DFT results

LiRuF4 [I41md] | r2SCAN | magnetic moment: 0.00 μB per formula unit